Simulation summary

In2Ga2AsSbP2 [Pm] | GGA-PBEsol | cell volume V 202.6 Å³ | number of formula units Z 1 | volume per atom 25.33 Å³
Er$_6$Co$_{30}$P$_{19}$ (erbium cobalt phosphide) [P$\bar{6}$] | r²SCAN | cell volume V 650.1 Å³ | number of atoms in the cell 55
La$_3$V$_6$Ge$_5$ (lanthanum vanadium germanide) [P2/m] | r²SCAN | cell volume V 553.6 Å³ | number of atoms in the cell 28
Sn5Ge6Si3 [R3m] | GGA-PBEsol | cell volume V (hexagonal axes) 1100 Å³ | number of formula units Z 3
ScGa$_4$AlP$_6$ (scandium gallium aluminum phosphide) [P3m1] | GGA-PBEsol | cell volume V 251.8 Å³ | number of atoms in the cell 12
MnCo intermetallic [P$\bar{6}$m2] | PET-OMat-S (machine-learned potential) | cell volume V 20.75 Å³ | number of atoms in the cell 2
Rb$_2$Li$_{14}$Pb$_3$O$_{14}$ (rubidium lithium lead oxide) [Immm] | r²SCAN | cell volume V (Z = 2) 742.5 Å³
V$_3$W$_2$O$_{12}$ (vanadium tungsten oxide) [Pbcn] | r²SCAN+U | cell volume V 1085 Å³ | number of formula units Z 4
HfFe$_4$Pd intermetallic [F$\bar{4}$3m] | PET-OMat-S (machine-learned potential) | cell volume V 323.9 Å³ | number of atoms in the cell 24
WMoO$_6$ (tungsten molybdenum oxide) [Pmc2$_1$] | rVV10 | cell volume V 206.0 Å³ | number of formula units Z 2 | volume per atom 12.87 Å³
CuAu-ordered InCuSe$_2$ | r²SCAN+rVV10 | cell volume V 96.84 Å³ | number of atoms in the cell 4 | volume per atom 24.21 Å³
Al$_2$Ga$_4$P$_5$Sb [Cm] | MACE-MPA-0 (machine-learned potential) | cell volume V (24 atoms) 531.2 Å³
Ag$_2$Ir$_2$O$_7$ (silver iridium oxide) [Fd$\bar{3}$m] | r²SCAN | cell volume V (Z = 8) 1023 Å³
Cs$_2$MgCoF$_6$ (cesium magnesium cobalt fluoride) [P4/mmm] | PBE+U | cell volume V (10 atoms) 154.9 Å³
Ti$_2$Ga intermetallic [Cmcm] | PET-OMat-S (machine-learned potential) | cell volume V 195.4 Å³ | number of formula units Z 4
Cs$_3$InBr$_6$ (cesium indium bromide) [Fm$\bar{3}$m] | GGA-PBEsol | cell volume V (Z = 4) 1700 Å³
CaPt$_2$B (calcium platinum boride) [P6$_2$22] | r²SCAN | cell volume V (Z = 3) 195.1 Å³
Hf$_4$AlP (hafnium aluminum phosphide) [P4/mcc] | PET-OMAD-S (machine-learned potential) | cell volume V 221.7 Å³ | number of formula units Z 2 | volume per atom 18.48 Å³
B1 MgS | WC | cell volume V (Z = 4) 139.9 Å³ | volume per atom 17.49 Å³
C$_{15}$H$_{15}$NO [P2$_1$] | r²SCAN+rVV10 | cell volume V (Z = 2) 581.8 Å³
Ta$_2$Ni$_2$Pt intermetallic [P4/mbm] | r²SCAN | cell volume V (Z = 2) 142.5 Å³ | volume per atom 14.25 Å³
Pd3CrO6 [Cmmm] | r²SCAN | cell volume V 220.6 Å³ | number of formula units Z 2 | volume per atom 11.03 Å³
SnPb$_2$O$_6$ (tin lead oxide) [C2/m] | SevenNet-l3i5 (machine-learned potential) | cell volume V (Z = 2) 262.0 Å³
Co3SeSn2S [R3m] | PET-OMat-S (machine-learned potential) | cell volume V (hexagonal axes, Z = 3) 341.8 Å³ | volume per atom 16.28 Å³